Within r2SCAN, monoclinic Pb3In2Se6 (C2/m) is found to have a volume of the conventional unit cell (22 atoms) of 622.4 Å³ and a volume per atom of 28.29 Å³.
Within HSEsol, tetragonal YAg16Ga8Al7Te32 (I-4) is found to have a cell volume (Z = 2) of 3850 Å³ and a volume per atom of 30.08 Å³.
Within r2SCAN, LaY9Si8 (P21) is found to have a cell volume V (36 atoms) of 856.4 Å³.
orthorhombic Cs2CuAs (Cmcm) was studied in r2SCAN, where its unit cell volume (Z = 4) equals 559.5 Å³.
tetragonal ditungsten boride (I4/mcm) was studied in PBEsol, where its unit cell volume (12 atoms) equals 145.6 Å³.
Within PBE, tetragonal RbNdFe4As4 (P4/mmm) is found to have a volume of the conventional unit cell (10 atoms) of 194.9 Å³.
Within r2SCAN, monoclinic KCe2PaO6(O2) (P2/m) is found to have a volume of the conventional unit cell (Z = 1) of 172.3 Å³.
monoclinic Ti4SnS10 (C2/m) was studied in PET-MAD-S 1.6+D3(BJ) (machine-learned potential), where its unit-cell volume (30 atoms) equals 596.7 Å³.
Within PET-OMat-S (machine-learned potential), rhombohedral SnGe3O4 (R3) is found to have a unit-cell volume (hexagonal axes) of 387.0 Å³ and a number of formula units Z of 3.
orthorhombic ordered Ba0.5Sr0.5PdAl2 (Amm2) was studied in r2SCAN, where its volume of the unit cell (16 atoms) equals 378.7 Å³.
orthorhombic Pt2Sb (Aea2) was studied in r2SCAN, where its unit-cell volume (24 atoms) equals 452.6 Å³.
monoclinic SrRh3O6 (C2/m) was studied in r2SCAN, where its volume of the conventional unit cell equals 1387 Å³ and its number of formula units Z equals 10.